Simulation summary

When Hg₂SSe (P3m1, #156) is calculated with PET-MAD-S 1.6 (machine-learned potential), the unit-cell volume is 111.8 Å³ and the number of formula units Z is 1.
When Ca₁₆Ge₁₅O₄₆(CO₂) (P1̄, #2) is calculated with r2SCANh, the unit-cell volume is 835.2 Å³ and the number of atoms in the cell is 80.
When MnZrN₂ (P2/c, #13) is calculated with r2SCAN, the unit-cell volume (8 atoms) is 93.44 Å³.
We ran TPSSh on CaMnCl₆ (R3̄, #148) and found that its unit-cell volume (hexagonal axes, 24 atoms) is 598.5 Å³.
We ran HSE03 on BaCuZnAl (R3m, #160) and found that its unit-cell volume (hexagonal axes) is 296.8 Å³ and its number of formula units Z is 3.
We ran r2SCAN+rVV10 on NiAs-type nickel polonide and found that its unit-cell volume (Z = 2) is 79.48 Å³ and its volume per atom is 19.87 Å³.
We ran r2SCAN on tolovkite (IrSbS) (P2₁3, #198) and found that its unit-cell volume is 224.0 Å³ and its number of atoms in the cell is 12.
We ran PBE+D3(BJ) on α-tin monoxide and found that its unit-cell volume (4 atoms) is 69.90 Å³.
When In₂ScAlO₆ (P4/mmm, #123) is calculated with PBE, the unit-cell volume is 118.8 Å³, the number of formula units Z is 1 and the volume per atom is 11.88 Å³.
When Li₂AcAlSe₃S (Cm, #8) is calculated with HSE06, the unit-cell volume (Z = 2) is 368.2 Å³.
When ZrAuAg₂ (I4̄m2, #119) is calculated with r2SCAN, the unit-cell volume is 146.6 Å³ and the number of atoms in the cell is 8.
We ran r2SCAN on NbRe₂ (I4/mmm, #139) and found that its unit-cell volume is 94.64 Å³ and its number of atoms in the cell is 6.
We ran r2SCAN on Cu2Ga2SeS3 (C2) and found that its unit-cell volume is 309.4 Å³, its number of atoms in the cell is 16 and its volume per atom is 19.34 Å³.
When KBiSSe (R3m, #160) is calculated with PBEsol, the unit-cell volume (hexagonal axes) is 337.6 Å³, the number of atoms in the cell is 12 and the volume per atom is 28.13 Å³.
We ran vdW-DF2 on W₂MoTe₆ (C2/m, #12) and found that its unit-cell volume (Z = 2) is 538.9 Å³.
When Li₃CuV₄O₁₂ (C2, #5) is calculated with r2SCAN, the unit-cell volume (Z = 2) is 516.4 Å³ and the volume per atom is 12.91 Å³.
We ran r2SCAN on Y₅B (I4/m, #87) and found that its unit-cell volume (12 atoms) is 366.1 Å³ and its volume per atom is 30.51 Å³.
We ran non-SCC DFTB (tight binding) on SiC (P-6m2) and found that its unit-cell volume is 23.25 Å³ and its number of formula units Z is 1.
When Ta₅W₃C₈ (R3̄m, #166) is calculated with PBEsol, the unit-cell volume (hexagonal axes) is 511.9 Å³ and the number of formula units Z is 3.
We ran LAK on BSb (boron antimonide) (F4̄3m, #216) and found that its unit-cell volume is 151.1 Å³ and its number of atoms in the cell is 8.
When ordered Ga₀.₂Al₀.₈As (I4̄, #82) is calculated with r2SCAN, the unit-cell volume is 457.2 Å³, the number of atoms in the cell is 20 and the volume per atom is 22.86 Å³.
When C₁₃H₆F₅NO₂ (P1̄, #2) is calculated with r2SCAN+rVV10, the unit-cell volume is 533.0 Å³ and the number of atoms in the cell is 54.
We ran r2SCAN on Cu5Ga9Se16 (P-4m2) and found that its unit-cell volume (30 atoms) is 682.8 Å³ and its volume per atom is 22.76 Å³.
We ran optB88-vdW on GeNbCSn (Pmm2) and found that its unit-cell volume is 82.26 Å³ and its number of formula units Z is 1.